dielectric-dependent PBE0 predicts that GaN with a Ti0.8Hf0.2O1.22N0.52 overlayer (remark: a learned potential made the glass) has a calculated E_g (insulator) of 3.378 eV.
dielectric-dependent PBE0 predicts that 4H-SiC with a Ca2La2O5 overlayer (remark: a learned potential made the glass) has a calculated E_g (insulator) of 5.06 eV.
dielectric-dependent PBE0 gives GaAs with a MgO overlayer (remark: a learned potential made the glass; this method failed its lab check) a calculated E_g (insulator) of 5.660 eV.
dielectric-dependent PBE0 gives 4H-SiC with a Sc0.8Hf0.2O1.6 overlayer (remark: a learned potential made the glass) a calculated E_g (insulator) of 5.974 eV.
dielectric-dependent PBE0 gives GaN with an Al0.5P0.5O1.22N0.52 overlayer (remark: a learned potential made the glass) a calculated E_g (insulator) of 7.11 eV.
dielectric-dependent PBE0 predicts that ML MoSe2 with a Zn0.6Ho0.4O1.2 overlayer (remark: a learned potential made the glass; this method failed its lab check; 4f levels left out) has a calculated E_g (insulator) of 4.149 eV.
dielectric-dependent PBE0 predicts that GaN with a Si0.8La0.2O1.38N0.35 overlayer (remark: a learned potential made the glass) has a calculated E_g (insulator) of 6.542 eV.
dielectric-dependent PBE0 predicts that GaN with a B0.5Si0.5O0.7N0.7 overlayer (remark: a learned potential made the glass) has a calculated E_g (insulator) of 6.720 eV.